Simulation summary

ScGa2AlO6 (space group #146) by MACE-MPA-0+D3(BJ) (machine-learned potential) => unit cell volume (hexagonal axes) 297.6 Å³, number of atoms in the cell 30
4H-Ag (space group #194) by r2SCAN => unit cell volume 69.17 Å³, number of atoms in the cell 4
Ag8SO3 (space group #216) by r2SCAN+D3(BJ)-ATM => unit cell volume (Z = 4) 941.1 Å³
Be3Al2GeSe4 (space group #5) by r2SCAN+rVV10 => unit cell volume (20 atoms) 390.2 Å³, volume per atom 19.51 Å³
Sc3AlC (space group #194) by MACE-MPA-0 (machine-learned potential) => cell volume 182.4 Å³, number of formula units Z 2, volume per atom 18.24 Å³
La2Al3Th2Si3O5 (space group R-3m) by r2SCAN => volume of the conventional unit cell (hexagonal axes) 1636 Å³, number of atoms in the cell 90
MnRuNiGa (space group F-43m) by r2SCAN => unit cell volume 204.2 Å³, number of formula units Z 4
In3Al2Ga2P2As5 (space group Cm) by r2SCAN+D3(BJ)-ATM => unit cell volume (Z = 2) 674.6 Å³, volume per atom 24.09 Å³
Cd3Se2Te (space group #156) by Stillinger-Weber (force field) => volume of the unit cell (6 atoms) 178.1 Å³
Ce2MoN3 (space group #71) by r2SCAN+rVV10 => volume of the conventional unit cell (Z = 2) 169.3 Å³
LiGeBiTe3 (space group #156) by GAM => unit-cell volume 202.7 Å³, number of atoms in the cell 6
CsRb3P2Br10 (space group #25) by PET-MAD-S 1.6 (machine-learned potential) => conventional cell volume 585.0 Å³, number of formula units Z 1